Calculated properties

crystal & symmetry & method & ε′(633 nm) & ε$_{2}$ at 633 nm \\
\hline
Ag5In3 & Cmmm & r2SCAN meta-GGA & -22 & 14 \\
LiRhGa$_{5}$ & P4/mmm, No. 123 & r2SCAN meta-GGA & -8.5 & 26 \\
Ti$_{4}$GaC$_{2}$Se & P-6m2, No. 187 & r2SCAN meta-GGA & 3.3 & 18 \\
CaTaRh & P4/nmm & r2SCAN meta-GGA & 6.7 & 16 \\
BaNiSi & P2$_{1}$3, No. 198 & r2SCAN meta-GGA & 6.4 & 24 \\
Zr$_{2}$GeTe & R3m, No. 160 & r2SCAN meta-GGA & 6.1 & 17 \\
Hf$_{2}$ZrSb & Cmcm, No. 63 & r2SCAN meta-GGA & -1.0 & 17 \\
BaAu2Al & P63/mmc & r2SCAN meta-GGA & -4.8 & 9.7 \\
Ti$_{3}$Cu$_{4}$ & I4/mmm, No. 139 & r2SCAN meta-GGA & 3.6 & 25 \\
HfZn$_{2}$Ga & P4/mmm, No. 123 & r2SCAN meta-GGA & 11 & 15 \\
SrAg$_{6}$P$_{2}$ & P4/mmm, No. 123 & r2SCAN meta-GGA & 0.94 & 11 \\
Y$_{4}$BSeS$_{2}$ & I-4m2, No. 119 & r2SCAN meta-GGA & 2.2 & 6.5 \\
zirconium digermanide & Fddd, No. 70 & r2SCAN meta-GGA & 2.7 & 24 \\
tetragonal molybdenum nickel boride & - & r2SCAN meta-GGA & -0.42 & 26 \\
Cu$_{6}$AuZn$_{2}$ & C2/m, No. 12 & r2SCAN meta-GGA & -14 & 2.7 \\
YNi$_{4}$Sn & Cmmm, No. 65 & r2SCAN meta-GGA & -8.9 & 16 \\
Fe$_{3}$Pt$_{2}$ & I4/mmm, No. 139 & r2SCAN meta-GGA & 0.45 & 29 \\
Sn$_{5}$Te$_{6}$ & R-3m, No. 166 & r2SCAN+rVV10 & 18 & 43 \\
Y$_{2}$Pd$_{2}$Zn$_{15}$ & R-3m, No. 166 & r2SCAN meta-GGA & -7.9 & 14 \\
SrMg2Cu9 & P63/mmc & r2SCAN meta-GGA & -14 & 10 \\
Fe3Sn & Pm-3m & r2SCAN meta-GGA & -11 & 19 \\
HfNbMo$_{2}$ & Fm-3m, No. 225 & r2SCAN meta-GGA & -3.5 & 15 \\
NbNiP$_{2}$ & P6$_{3}$/mmc, No. 194 & r2SCAN meta-GGA & 6.9 & 18 \\
Y$_{3}$Mg$_{3}$PdCuZn & P-6, No. 174 & r2SCAN meta-GGA & -8.6 & 18 \\